With GGA-PBEsol, we obtain for Nb5As4Se (P-6m2) a mass per unit volume of 8.16 g/cc, a decomposition energy (negative if stable) of 16 meV per atom and a density of states at the Fermi level of 0.33 per eV per atom.

With r²SCAN, we obtain for FeNi6Al (Fm-3m) a mass per unit volume of 8.26 g/cc, a decomposition energy (negative if stable) of 12 meV per atom, a cohesive energy of the solid of 4.79 eV/atom and a density of states at the Fermi level of 0.45 per eV per atom.

Calculations on Co5Ga3Sn2 (Cmcm) with r²SCAN yield a mass per unit volume of 8.63 g/cc.

Calculations on BiInTeSe (R3m) with GGA-PBEsol yield a mass per unit volume of 7.413 g/cc, an average distance from each atom to its closest neighbor of 3.033 Å, a cell parameter a of 4.362 Å, a lattice constant c of 21.63 Å and a Bi-site bond length averaged over the 6 nearest neighbours of 3.069 Å.

Calculations on amorphous Si72La28 oxynitride with 69% N with r2SCAN+rVV10 (remark: a learned potential made the glass) yield a mass density ρ_m of 4.200 g/cc, an elastic modulus of 137.187 GPa, a cation coordination number (mean) of 4.793, an average nearest-neighbor bond length of 2.068 Å and a ΔE_f of -1.888 eV/atom.

Calculations on ordered In0.25Ga0.75Sb (I-43m) with r2SCAN+rVV10 yield a mass per unit volume of 5.63 g/cc, a decomposition energy (negative if stable) of 8 meV per atom and a cohesive energy of the solid of 3.06 eV/atom.

Calculations on a-Hf0.57Ta0.29Zr0.14O2.15 with r2SCAN+rVV10 (remark: a learned potential made the glass) yield a mass density ρ_m of 8.267 g/cc, an elastic modulus of 128.128 GPa, a cation coordination number (mean) of 6.211, an average nearest-neighbor bond length of 2.073 Å and a ΔE_f of -3.482 eV/atom.

Calculations on amorphous hafnium silicon oxynitride (Si/(Hf+Si) = 0.29, N/(N+O) = 0.43) with r2SCAN+rVV10 (remark: a learned potential made the glass) yield a dens. of 8.03 g/cc.

With r²SCAN, we obtain for Mn2Be3B2 (Cmmm) a mass per unit volume of 4.53 g/cc, a decomposition energy (negative if stable) of 112 meV per atom, a cohesive energy of the solid of 4.50 eV/atom and a density of states at the Fermi level of 0.24 per eV per atom.

With r2SCAN+rVV10, we obtain for NaTl3Th2Te6 (C2/m) a mass per unit volume of 7.16 g/cc, a decomposition energy (negative if stable) of 3 meV per atom and a cohesive energy of the solid of 4.02 eV/atom.

With r²SCAN, we obtain for Ti5AuAl2 (I4/mmm) a mass per unit volume of 6.14 g/cc.

Calculations on Sr4SnTe2 (I-42d) (no spin) with r²SCAN yield a mass per unit volume of 4.71 g/cc and a cohesive energy of the solid of 3.57 eV/atom.

Calculations on amorphous Al71La15Ba14 oxynitride with 32% N with r2SCAN+rVV10 (remark: a learned potential made the glass) yield a dens. of 4.16 g/cc.

Calculations on Ba2Se2S (P-1) with GGA-PBEsol yield a mass per unit volume of 4.882 g/cc, an average distance from each atom to its closest neighbor of 2.774 Å, a cell parameter a of 4.625 Å, a unit cell dimension b of 5.390 Å, a lattice constant c of 6.614 Å and a mean nearest-neighbour (NN) separation for selenium of 2.581 Å.

With GGA-PBEsol, we obtain for FrRbS4 (C2/m) a mass per unit volume of 4.116 g/cc, an average distance from each atom to its closest neighbor of 2.504 Å, a cell parameter a of 7.747 Å, a unit cell dimension b of 4.703 Å, a lattice constant c of 9.708 Å and a lattice parameter β (conventional cell) of 94.88 °.

Calculations on Sn2VF6 (C2/c) with r2SCAN+U (remark: elastically unstable) yield a mass per unit volume of 4.81 g/cc.

Calculations on Mg2Ni4AsP3 (Amm2) with GGA-PBEsol yield a mass per unit volume of 5.504 g/cc, an average distance from each atom to its closest neighbor of 2.352 Å, a cell parameter a of 5.659 Å, a unit cell dimension b of 5.352 Å, a lattice constant c of 8.988 Å and an average distance from P to its 5 nearest neighbors of 2.218 Å.

Calculations on Lu2Ta3ReRu8OsSn5 (I-4m2) with r²SCAN yield a mass per unit volume of 13.50 g/cc, a decomposition energy (negative if stable) of 29 meV per atom, a cohesive energy of the solid of 6.18 eV/atom and a density of states at the Fermi level of 0.03 per eV per atom.

With r²SCAN, we obtain for CrRh3S4 (P-43m) (remark: elastically unstable) a mass per unit volume of 5.05 g/cc.

With r²SCAN, we obtain for La4CAs (C2/c) a mass per unit volume of 6.08 g/cc.

Calculations on amorphous Si21Te49Se30 with r2SCAN+rVV10 (remark: a learned potential made the glass) yield a dens. of 4.48 g/cc.

Calculations on LaScPd (P4/nmm) with r²SCAN yield a mass per unit volume of 6.35 g/cc, a decomposition energy (negative if stable) of 7 meV per atom and a density of states at the Fermi level of 1.09 per eV per atom.

Calculations on BaRuO4 (I41/a) with r²SCAN yield a mass per unit volume of 5.01 g/cc, a decomposition energy (negative if stable) of 8 meV per atom and a cohesive energy of the solid of 5.09 eV/atom.

Calculations on Fe0.62B0.28Si0.1 amorphous alloy with r²SCAN (remark: a learned potential made the glass) yield a dens. of 6.75 g/cc.